Calculated properties

- Ni3Cu (P4/mmm): r2SCAN meta-GGA lowest optical phonon at the zone centre (negative if imaginary) 148.6 cm⁻¹
- orthorhombic yttrium oxynitrate (Pcca): r2SCAN+rVV10 hydrostatic bulk modulus 57.9 GPa
- rhombohedral Al5As2P2Sb (R3m): DFT (PBEsol) (remark: doubtful: the gap is so narrow that the bands may be inverted) hole mass (harmonic mean over directions) 0.279 m_e
- hexagonal As2PRu3Sc3 (P-62m): r2SCAN meta-GGA formation energy -1.17 eV per atom
- P-4m2 AlInAs2(112) [zincblende (110)] on P-4m2 AlGaAs2(112) [zincblende (110)], fit 2: HSE06 hybrid DFT (remark: not checked against measurements) valence offset (film less substrate) 0.15 eV, conduction offset (film less substrate) -0.21 eV
- monoclinic Ni3O8Pa2 (C2/m): HSE06 hybrid DFT sizes of the largest moments within atomic spheres (Ni) 1.72 μB, sizes of the largest moments within atomic spheres (O) 0.13 μB
- orthorhombic AgCoO4Rb2 (Amm2): r2SCAN+U electrons per atom (filled shells, Rb 4p) 6.0, band centre from the valence band top (filled shells, Rb 4p) -9.51 eV, electrons per atom (filled shells, Ag 4d) 9.0, band centre from the valence band top (filled shells, Ag 4d) -4.14 eV, electrons per atom (filled shells, Co 3d) 7.0, band centre from the valence band top (filled shells, Co 3d) -3.04 eV
- MgZnO (Mg fraction 0.375)–ZnO heterointerface grown on In0.3125Al0.6875N(0001): HSE06 with spin–orbit coupling electron barrier from the first layer into the second -0.541 eV, calculated first layer's gap 3.340 eV, calculated second layer's gap 2.475 eV
- MgZn3S4 (R3m), on the lattice of MgZn3Se4: HSE06 hybrid DFT lowest optical phonon at the zone centre (negative if imaginary) 55.57 cm⁻¹
- Cd2HgSeTe2 (P3m1), neutral Te vacancy (site 3 of 4), 36-atom cell: r2SCAN meta-GGA calculated widest gap near the Fermi level 0.563 eV, calculated gap between filled and empty levels 0.563 eV
- trigonal Cd4Hg2STe5 (P3m1), under biaxial strain of -2% in the (0001) plane: DFT (PBEsol) lowest optical phonon at the zone centre (negative if imaginary) 15.23 cm⁻¹
- Ba2Mg2Al15 (R-3m): r2SCAN meta-GGA width of hyperbolic range 0.00 eV, mean interband ε2 from 800 to 2500 nm 84
- trigonal LaO6PdSb (P312), point defect W_{Sb}: r2SCAN with HSE06 band edges emission width at 300 K (hole capture at charge 0) 0.66 eV
- orthorhombic O14Sr5W3 (Aea2): HSE06 hybrid DFT calculated band gap 3.84 eV
- Cs2CuH4F10 (P21/c): r2SCAN meta-GGA quadrupole coupling size (Cu) 58.8 MHz, highest NQR line (Cu) 32.9 MHz
- bixbyite indium(III) oxide (Ia-3), Si_{In}–F_{i} pair: HSE06 hybrid DFT (remark: Si_In–F_i(0) is lower with its parts further apart; Si_In–F_i can rearrange into a lower defect) net spin moment (charge 0) 0 μB